Simulation summary

Compound	Space group	Case	Method	Remark	Total magnetic moment per atom [μ_B/atom]
Bi1 Sc3 Se2	C2/c	-	r²SCAN	-	0.00
Ba1 O20 Ti11	P1̄	-	r2SCAN+U	-	0.00
Ni1 O1	Fm3̄m	-	GGA-PBEsol	in its own antiferromagnetic order	0.00
Sb3 Se4	C2/m	-	vdW-DF-cx	-	0.00
Be1 I12 Y6	R3̄	-	r²SCAN	-	0.00
Sr6Zr2SnO10S2	P-1	-	r²SCAN	-	0.00
As2 Si1 Te4	R3̄m	-	rev-vdW-DF2	-	0.00
Co1 Mo1 Nb1 Ru1	F4̄3m	uniaxially strained by +1.2% along [111]	MN15-L	-	0.85
Au5 Cr1	Cmmm	-	r²SCAN	-	0.00
Co1 Ge1 H1 Pa1	P6̄m2	-	r²SCAN	-	0.00
Ra2SrNpO6	P21/c	-	r2SCAN+U	-	0.00
Ca1 K3 Mn4 O16 Sr1 Y3	Pm	-	r²SCAN	the magnetic order is undecided	0.21